Computed values

r2SCAN run on TiTaMn₂ in Fm-3m finished: colour CIELAB (L*) = 79, colour CIELAB (a*) = -2, colour CIELAB (b*) = -3, colour CIELAB (C*) = 4
r2SCAN run on WMo2 in Fmmm finished: colour CIELAB (L*) = 81, colour CIELAB (a*) = 1, colour CIELAB (b*) = 0.00, colour CIELAB (C*) = 1
r2SCAN run on YMg₂In in F-43m finished: colour CIELAB (L*) = 82, colour CIELAB (a*) = -2, colour CIELAB (b*) = -3, colour CIELAB (C*) = 4
r2SCAN run on L12 PdAu₃ in Pm-3m finished: colour CIELAB (L*) = 77, colour CIELAB (a*) = 7, colour CIELAB (b*) = -1, colour CIELAB (C*) = 7
r2SCAN run on La₂PdZn₄Al₃ in P-4m2 finished: colour CIELAB (L*) = 81, colour CIELAB (a*) = 0.00, colour CIELAB (b*) = 5, colour CIELAB (C*) = 5
r2SCAN run on Nb₃Zn₃C in Fd-3m finished: colour CIELAB (L*) = 77, colour CIELAB (a*) = -1, colour CIELAB (b*) = 5, colour CIELAB (C*) = 5
r2SCAN run on La4Cu5Sb8 in P4mm finished: colour CIELAB (L*) = 76, colour CIELAB (a*) = 1, colour CIELAB (b*) = -1, colour CIELAB (C*) = 1
r2SCAN run on YbPt in Pnma finished: colour CIELAB (L*) = 77, colour CIELAB (a*) = 0.00, colour CIELAB (b*) = 3, colour CIELAB (C*) = 3
r2SCAN run on RhPt₆Au in P4/mmm finished: colour CIELAB (L*) = 88, colour CIELAB (a*) = 0.00, colour CIELAB (b*) = 3, colour CIELAB (C*) = 3
r2SCAN run on PtAg2Au4 in C2/m finished: colour CIELAB (L*) = 83, colour CIELAB (a*) = 1, colour CIELAB (b*) = 8, colour CIELAB (C*) = 8
r2SCAN run on SrCaPd₂ in Fm-3m finished: colour CIELAB (L*) = 83, colour CIELAB (a*) = 1, colour CIELAB (b*) = 14, colour CIELAB (C*) = 14
r2SCAN run on ScMoC2 in R-3m finished: colour CIELAB (L*) = 75, colour CIELAB (a*) = -3, colour CIELAB (b*) = 6, colour CIELAB (C*) = 7
r2SCAN run on Pd₂AgAu in R3m finished: colour CIELAB (L*) = 84, colour CIELAB (a*) = 1, colour CIELAB (b*) = 6, colour CIELAB (C*) = 6
r2SCAN run on HfTaRu₂ in P4/mmm finished: colour CIELAB (L*) = 75, colour CIELAB (a*) = -4, colour CIELAB (b*) = -4, colour CIELAB (C*) = 5
r2SCAN run on NiSnGe in Pnma finished: colour CIELAB (L*) = 84, colour CIELAB (a*) = -2, colour CIELAB (b*) = 6, colour CIELAB (C*) = 7
r2SCAN run on Sr2InGe2 in P4/mbm finished: colour CIELAB (L*) = 76, colour CIELAB (a*) = 0.00, colour CIELAB (b*) = 3, colour CIELAB (C*) = 3
r2SCAN+rVV10 run on Ba₃Pd₂Bi₄ in C2/m finished: colour CIELAB (L*) = 73, colour CIELAB (a*) = 1, colour CIELAB (b*) = 0.00, colour CIELAB (C*) = 1
r2SCAN run on antiperovskite Mn3ZnN in Pm-3m finished: colour CIELAB (L*) = 75, colour CIELAB (a*) = 1, colour CIELAB (b*) = 4, colour CIELAB (C*) = 5
r2SCAN run on Rh₄AgZnGa₂ in P4/mmm finished: colour CIELAB (L*) = 78, colour CIELAB (a*) = -1, colour CIELAB (b*) = 2, colour CIELAB (C*) = 2
r2SCAN run on Hf3ZrAs2P2 in P3m1 finished: colour CIELAB (L*) = 74, colour CIELAB (a*) = -1, colour CIELAB (b*) = 3, colour CIELAB (C*) = 3
r2SCAN run on Mg₂Ir₂Ge in P4/mbm finished: colour CIELAB (L*) = 79, colour CIELAB (a*) = -5, colour CIELAB (b*) = 9, colour CIELAB (C*) = 11
r2SCAN run on Mg₉AgIn₂ in P4/mmm finished: colour CIELAB (L*) = 93, colour CIELAB (a*) = 2, colour CIELAB (b*) = 1, colour CIELAB (C*) = 3
r2SCAN run on YIrC₂ in Amm2 finished: colour CIELAB (L*) = 68, colour CIELAB (a*) = 4, colour CIELAB (b*) = 7, colour CIELAB (C*) = 8
r2SCAN run on Fe₂ZrGe in Fm-3m finished: colour CIELAB (L*) = 71, colour CIELAB (a*) = 5, colour CIELAB (b*) = 0.00, colour CIELAB (C*) = 5
r2SCAN run on MgZr₂Rh₄Zn in R-3m finished: colour CIELAB (L*) = 71, colour CIELAB (a*) = -1, colour CIELAB (b*) = -6, colour CIELAB (C*) = 6
r2SCAN run on Sc₂Rh₃Zn₂ in C2/m finished: colour CIELAB (L*) = 76, colour CIELAB (a*) = 3, colour CIELAB (b*) = 8, colour CIELAB (C*) = 9
r2SCAN run on Sc4Cu2ZnGa in R-3m finished: colour CIELAB (L*) = 72, colour CIELAB (a*) = 1, colour CIELAB (b*) = 2, colour CIELAB (C*) = 2
r2SCAN+rVV10 run on ZrH2Cl3 in P63/mmc finished: colour CIELAB (L*) = 54, colour CIELAB (a*) = 15, colour CIELAB (b*) = 41, colour CIELAB (C*) = 43
r2SCAN run on MoIr in P4/mmm finished: colour CIELAB (L*) = 83, colour CIELAB (a*) = -1, colour CIELAB (b*) = 0.00, colour CIELAB (C*) = 1
r2SCAN run on Sc4Se2S in Cmmm finished: colour CIELAB (L*) = 78, colour CIELAB (a*) = 0.00, colour CIELAB (b*) = 14, colour CIELAB (C*) = 14
r2SCAN run on CoInSn in F-43m finished: colour CIELAB (L*) = 78, colour CIELAB (a*) = 3, colour CIELAB (b*) = -5, colour CIELAB (C*) = 6
r2SCAN run on Sc₂HfNiIr₂Al₃ in Amm2 finished: colour CIELAB (L*) = 77, colour CIELAB (a*) = -1, colour CIELAB (b*) = -3, colour CIELAB (C*) = 4